Calculations on a (110) thin film of NiSe (ca. 9 Å thick) with PBEsol+DMFT yield an electronic specific heat coefficient of 18.016 mJ/(mol K²).